Simulation summary

We ran PBE on Hf2TiGeO8 (P2) and found that its cell volume is 152.7 Å³ and its number of formula units Z is 1. When Ca3VO4 (I4/mmm) is calculated with r²SCAN+U, the unit-cell volume (Z = 4) is 409.9 Å³ and the volume per atom is 12.81 Å³. We ran PET-OMat-S (machine-learned potential) on La3YSb2Se2 (Pm) and found that its unit cell volume (Z = 1) is 243.9 Å³. We ran r²SCAN on CuSbTe (I41md) and found that its cell volume V (12 atoms) is 341.8 Å³.